Simulation summary

Fe2Ni3Rh (Cmmm) by DFT (r2SCAN) (remark: metallic, and in good metals electrons carry most of the heat) → Pugh's ductility index (B/G) 2.30, longitudinal sound velocity 5.92 km s⁻¹, transverse speed of sound 3.11 km s⁻¹, average speed of sound 3.47 km s⁻¹, Debye temp. 456 K, amorphous limit of the lattice thermal conductivity 1.3 W/m·K